DFT results

[r²SCAN+rVV10] UHBrCl [R3m]: electron mass (in the ab plane) = 12 m_e, electron mass (along c) = 46 m_e
[r²SCAN+rVV10] C4H7NO5 [P212121]: electron mass (along c) = 5.5 m_e, electron mass (along b) = 5.8 m_e, electron mass (along a) = 14 m_e
[r²SCAN+rVV10] C₁₁H₁₈N₄O₂S₂ [P1̄]: electron mass (at 10° from the normal to the ac plane) = 6.7 m_e, electron mass (at 7° from a) = 21 m_e
[r²SCAN+U] Na₂UTaO₆ [P4mm]: electron mass (in the ab plane) = 2.6 m_e, electron mass (along c) = 5.1 m_e
[r²SCAN] RbAl(SO₄)₂ [C2/m]: electron mass (at 21° from [10−1]) = 0.55 m_e, electron mass (across that direction) = 0.54 m_e
[r²SCAN] Ba₂CuUO₆ [I4/mmm]: electron mass (in the ab plane) = 50 m_e
[r²SCAN] Ga(SH)S [Pna21]: electron mass (along b) = 0.48 m_e, electron mass (along a) = 0.49 m_e, electron mass (along c) = 1.7 m_e
[r²SCAN+U] FeSnF₄ [C2/c]: electron mass (along c) = 0.38 m_e, electron mass (along b) = 1.5 m_e, electron mass (normal to the bc plane) = 14 m_e